Computed values

crystal  symmetry  functional  energy of formation [eV per atom]
Rb₂SnClBr₅  I4mm, no. 107  PBEsol  -1.4
In4AlPAs4  I-4m2  PBEsol  -0.2